First-principles data

Calculations on CaRh4As12 in Im-3 with DFT (r2SCAN) yield a ΔH<sub>f</sub> of -0.54 eV atom⁻¹.